La1 Mo1 O3 (space group Pnma) by r²SCAN+U+rVV10 => total magnetic moment 0.00 μB per formula unit
Dy1 Pd1 Sb1 (space group Pnma) by r2SCAN meta-GGA (remark: 4f moments left out) => total magnetic moment 0.00 μB per formula unit
Sc1 W2 (space group Fd-3m) by r2SCAN meta-GGA => total magnetic moment 0.00 μB per formula unit
Ba2CoSO6 (space group C2) by r2SCAN meta-GGA (remark: another spin order may be lower) => total magnetic moment 3.0 μB per formula unit
Ba2 Nb1 O6 Tl1 (space group C2/m) by HSE06 hybrid DFT => total magnetic moment 0.00 μB per formula unit
Cu2 F6 Ni1 Rb2 (space group C2/m) by r²SCAN+U => total magnetic moment 0.00 μB per formula unit
Cd1 Ge4 In4 N12 Zn3 (space group P1) by r2SCAN meta-GGA => total magnetic moment 0.00 μB per formula unit
Ru3 Ta1 (space group P-6m2) by r2SCAN meta-GGA => total magnetic moment 0.00 μB per formula unit
Ag3 Ga1 O8 P2 (space group C2/m) by r2SCAN meta-GGA => total magnetic moment 0.00 μB per formula unit
As8 Fe1 Ni7 V1 Zr7 (space group Pm) by DFT (PBEsol) (remark: the magnetic order is undecided) => total magnetic moment 0.00 μB per formula unit
Co2 La1 Ru1 (space group C2/m) by r²SCAN+rVV10 (remark: another spin order may be lower) => total magnetic moment 3.01 μB per formula unit
Ca3 Mn1 Se8 Y3 (space group R-3m) by r²SCAN+rVV10 => total magnetic moment 0.00 μB per formula unit